With HSE06, we obtain for F migration by the interstitial mechanism in SiC (4H, charge +1) (remark: this method missed its lab check) an Em in the (0 0 1) plane of 2.15 eV. With HSE06, we obtain for Cr migration by the interstitial mechanism in GaN [P63mc] (wurtzite, charge +3, unpaired electrons: 3) an Em in the (0 0 1) plane of 2.16 eV. Calculations on P migration by the vacancy mechanism in BN (hexagonal, on N's site, paired with a vacancy of N, charge +1) with RPA+ on HSE06's orbitals (remark: r2SCAN's value in the smaller cell, where this and the later corrections are taken, differs from the larger cell's by 0.21 eV; this method missed its lab check) yield an Em in the (0 0 1) plane of 5.29 eV. With CCSD(T) embedded in RPA+, we obtain for O migration by the vacancy mechanism in TiO2 (rutile, charge +2) (remark: not checked against measurements) a migration energy for a next-nearest-neighbour jump of 2.78 Å of 1.28 eV. With HSE06, we obtain for Pd hopping between interstitial positions in ordered In0.5Ga0.5As (ordered zinc-blende, q=0) an Em in the (0 0 1) plane of 0.19 eV. Calculations on Ag migration by the vacancy mechanism in C4H12AgNSe5 [Cc] (charge: 1, path: the easiest) with HSE06 on a learned potential's paths yield a migration energy barrier of 0.30 eV. With CCSD(T) embedded in RPA+, we obtain for Mg migration by the interstitial mechanism in BAs (zinc-blende, charge +2) (remark: The region's orbitals weren't clearly set apart from the rest in both structures, so the two regions may not be alike; this method missed its lab check) an energy barrier for migration in three dimensions of 2.13 eV. With r2SCAN+rVV10 on a learned potential's paths, we obtain for P migration by the interstitial mechanism in monoclinic GeP [C2/m] (path: the easiest) a migration energy barrier of 0.36 eV. With HSE06, we obtain for vacancy-assisted diffusion of substitutional N on O sites in In2 O3 (bixbyite, q=+1) (remark: this method missed its lab check) an energy barrier for migration in three dimensions of 1.61 eV. Calculations on Ti hopping between interstitial positions in Si (diamond-cubic, q=0, unpaired electrons: 2) with RPA+ on HSE06's orbitals (remark: The program warned of gap_may_close) yield an energy barrier for migration in three dimensions of 1.88 eV. With r2SCAN on a learned potential's paths, we obtain for O migration by the vacancy mechanism in MgAl2O4 spinel [Fd-3m] (charge: -2, path: the easiest) a migration energy barrier of 1.05 eV. With HSE06, we obtain for vacancy-assisted diffusion of substitutional Mg on Zr sites in O2 Zr1 [P2_1/c] (monoclinic, q=-6) (remark: The guest and the vacancy have formal charges of one sign, so they may repel, and be kept together only by the definition) an E_mig along [0 0 1] of 2.00 eV and a highest solute-jump saddle-point energy Esp of 1.52 eV. With r2SCAN, we obtain for K migration by the interstitial mechanism in C (diamond-cubic, charge +1) an energy barrier for migration in three dimensions of 2.43 eV. Calculations on W hopping between interstitial positions in Hf1 O2 (monoclinic, q=+2) with r2SCAN (remark: The program warned of excitonic_instability at the lowest form or on the highest hop, so an electronic state may not be the lowest; At the highest saddle the closed shell isn't the lowest electronic state; If the spin changes on the way, to 2 unpaired electrons, the barrier in r2SCAN could be as low as 2.65 eV; If the spin changes on the way, to 2 unpaired electrons, the barrier in HSE06 could be as low as 2.78 eV; this method missed its lab check) yield a migration energy Em parallel to [1 0 1] of 3.13 eV. With RPA+ on r2SCAN's orbitals, we obtain for Ni migration by the interstitial mechanism in LaAlO3 (rhombohedral, charge +2) (remark: At the highest saddle the closed shell isn't the lowest electronic state; If the spin changes on the way, to 2 unpaired electrons, the barrier in r2SCAN could be as low as 2.36 eV; If the spin changes on the way, to 2 unpaired electrons, the barrier in HSE06 could be as low as 2.08 eV; r2SCAN's gap at that k-point is only 0.18 eV in one structure, and the RPA is unsure at small gaps; this method missed its lab check) a migration energy Em parallel to [1 2 -1] of 3.20 eV. With r2SCAN, we obtain for Fe hopping between interstitial positions in Al5 O12 Y3 (garnet, q=+3, unpaired electrons: 5) (remark: this method missed its lab check) an energy barrier for migration in three dimensions of 0.91 eV. Calculations on Ru hopping between interstitial positions in O3 Y2 [Ia-3] (bixbyite, q=+2) with r2SCAN (remark: At the highest saddle the closed shell isn't the lowest electronic state; If the spin changes on the way, to 2 unpaired electrons, the barrier in r2SCAN could be as low as 3.00 eV; If the spin changes on the way, to 2 unpaired electrons, the barrier in HSE06 could be as low as 3.08 eV; If the spin changes on the way, to 4 unpaired electrons, the barrier in r2SCAN in the smaller cell could be as low as 3.35 eV) yield a 3D migration energy barrier Em of 3.83 eV. Calculations on Mo hopping between interstitial positions in As1 Ga1 (zinc-blende, q=0) with r2SCAN (remark: If the spin changes on the way, to 4 unpaired electrons, the barrier in r2SCAN could be as low as 1.26 eV; If the spin changes on the way, to 4 unpaired electrons, the barrier in HSE06 could be as low as 1.27 eV; If the spin changes on the way, to 2 unpaired electrons, the barrier in r2SCAN in the smaller cell could be as low as 1.69 eV) yield an energy barrier for migration in three dimensions of 2.06 eV. With HSE06, we obtain for K hopping between interstitial positions in La2 O3 (hexagonal, q=+1) (remark: this method missed its lab check) an Em in the (0 0 1) plane of 1.00 eV. Calculations on vacancy-assisted diffusion of substitutional O on N sites in Al1 N1 (wurtzite, q=+2) with RPA+ on r2SCAN's orbitals (remark: The guest and the vacancy have formal charges of one sign, so they may repel, and be kept together only by the definition; this method missed its lab check) yield an Em in the (0 0 1) plane of 4.59 eV.